First-principles data

Compound, Space group, Method, Result
TlInMo2O8, Pnma, r2SCAN, hole eff. mass (a direction) 1.1 m_e; effective hole mass along the crystallographic c axis 4.5 m_e; hole mass along the b-axis 6.5 m_e
Na3PtGa3O8, R-3m, r2SCAN, valence-band hole effective mass within the ab plane 4.6 m_e
C9H9Br3N2O3, P-1, r2SCAN+rVV10, effective mass of holes at 4° to the bc-plane normal 2.2 m_e; hole effective mass at 14° from the c axis 9.4 m_e; hole effective mass mh* at 15° from the b* axis 18 m_e
AgF6HgLi2, No. 1, r2SCAN, effective hole mass 8° away from the [01−1] direction 2.9 m_e; effective hole mass 6° away from the [011] direction 4.0 m_e; effective mass of holes at 7° to the bc-plane normal 28 m_e
B3CdO6Rb, No. 15, r2SCAN, effective hole mass 5° away from the [10−1] direction 1.6 m_e; hole mass along the b-axis 8.9 m_e; effective hole mass 26° away from the [101] direction 9.3 m_e
(NH3OH)C3H2O2N9, P1, r2SCAN+rVV10, effective hole mass 20° away from the [11−1] direction 1.3 m_e; hole eff. mass (13° from a) 2.2 m_e; effective hole mass 16° away from the [1−1−1] direction 6.0 m_e
AuClF2, No. 52, r2SCAN+rVV10, effective hole mass along the crystallographic c axis 2.4 m_e; hole mass along the b-axis 3.2 m_e; hole eff. mass (a direction) 5.2 m_e
Ag2BaCl6Pb, No. 146, r2SCAN+rVV10, valence-band hole effective mass within the ab plane 1.5 m_e; effective hole mass along the crystallographic c axis 1.3 m_e
Na4PbS4, No. 114, r2SCAN, valence-band hole effective mass within the ab plane 1.4 m_e; effective hole mass along the crystallographic c axis 2.3 m_e
CsAuO, I4/mmm, r2SCAN+rVV10, effective hole mass along the crystallographic c axis 2.1 m_e
CeNbO5Tl, No. 15, r2SCAN, effective mass of holes at 4° to the bc-plane normal 2.0 m_e; hole mass along the b-axis 2.5 m_e; hole effective mass at 4° from the c axis 5.5 m_e
RbGd2CuSe4, Cmcm, r2SCAN+rVV10, hole eff. mass (a direction) 0.40 m_e; effective hole mass along the crystallographic c axis 1.4 m_e; hole mass along the b-axis 3.3 m_e
LaMn5O15Sr4, No. 12, r2SCAN+U, hole mass along the b-axis 0.13 m_e; hole effective mass at 23° from the normal to the ab plane 0.17 m_e; effective hole mass 4° away from the [10−1] direction 2.5 m_e
Sr3Lu4O9, R3, r2SCAN, valence-band hole effective mass within the ab plane 6.4 m_e; effective hole mass along the crystallographic c axis 1.4 m_e
Al3Ba3N5, No. 2, r2SCAN, hole effective mass at 12° from the c axis 0.80 m_e; hole eff. mass (8° from a) 3.0 m_e; hole effective mass mh* at 9° from the b* axis 8.0 m_e
As2Ba2Si, No. 14, r2SCAN+rVV10, hole effective mass along a* 0.53 m_e; hole mass along the b-axis 0.73 m_e; effective hole mass along the crystallographic c axis 0.75 m_e
CaYIO6, P-31c, r2SCAN, valence-band hole effective mass within the ab plane 10 m_e; effective hole mass along the crystallographic c axis 3.7 m_e
BaMnS3, C2/c, r2SCAN, hole mass along the b-axis 0.81 m_e; hole eff. mass (12° from a) 1.1 m_e; hole effective mass at 12° from the normal to the ab plane 2.9 m_e
Br8RaTl2, No. 12, r2SCAN+rVV10, hole mass along the b-axis 0.59 m_e; hole effective mass at 13° from the c axis 5.0 m_e; effective mass of holes at 13° to the bc-plane normal 9.5 m_e
Cl2IrP, No. 156, r2SCAN+rVV10, valence-band hole effective mass within the ab plane 2.5 m_e; effective hole mass along the crystallographic c axis 6.4 m_e
C10H12N4OS, No. 2, r2SCAN+rVV10, effective hole mass 9° away from the [1−10] direction 2.4 m_e; effective hole mass 14° away from the [110] direction 19 m_e
Nb4Pt5Ge5, I-4, r2SCAN, valence-band hole effective mass within the ab plane 4.7 m_e; effective hole mass along the crystallographic c axis 0.90 m_e
CsMnTe3Y, No. 63, r2SCAN+rVV10, hole eff. mass (a direction) 0.36 m_e; effective hole mass along the crystallographic c axis 2.2 m_e; hole mass along the b-axis 2.8 m_e
O7SrTl2V2, No. 155, r2SCAN, valence-band hole effective mass within the ab plane 0.77 m_e; effective hole mass along the crystallographic c axis 21 m_e
Br8Ca2MnNa, No. 10, r2SCAN+U+rVV10, effective hole mass 16° away from the [101] direction 1.1 m_e; effective hole mass 11° away from the [10−1] direction 7.2 m_e; hole mass along the b-axis 20 m_e
TlVBr2F, P4/mmm, r2SCAN+U+rVV10, valence-band hole effective mass within the ab plane 8.0 m_e; effective hole mass along the crystallographic c axis 6.1 m_e
CrNa2O4Rb, No. 121, r2SCAN+U, valence-band hole effective mass within the ab plane 5.4 m_e
Ni2(SeO3)F2, Pnma, r2SCAN+U, hole eff. mass (a direction) 3.1 m_e; hole mass along the b-axis 8.6 m_e; effective hole mass along the crystallographic c axis 12 m_e
scheelite-type NaIO4, I41/a, r2SCAN, valence-band hole effective mass within the ab plane 6.9 m_e; effective hole mass along the crystallographic c axis 20 m_e
BaLuCo4O7, Cc, r2SCAN+U, hole effective mass at 6° from the c axis 6.1 m_e; effective mass of holes at 6° to the bc-plane normal 8.0 m_e; hole mass along the b-axis 19 m_e
AmFrI3, No. 63, r2SCAN+rVV10, hole eff. mass (a direction) 2.6 m_e; effective hole mass along the crystallographic c axis 5.2 m_e; hole mass along the b-axis 25 m_e
F8Hg2Ra, No. 97, r2SCAN, valence-band hole effective mass within the ab plane 45 m_e